DFT results

Calculations on Y2O2(O2) (P21/c) with r²SCAN yield a volume of 14 Å³ per atom.